With GW (G₀W₀@r2SCAN), we obtain for wurtzite-stannite Cu₂CdSiS₄ a spectral weight of the quasiparticle peak at the VBM of 0.72 and a QP renormalization factor Z_CBM of 0.80.